DFT (PBEsol) predicts that Ba2AuN (R-3m) has a mean atomic volume of 27.1 A^3/atom.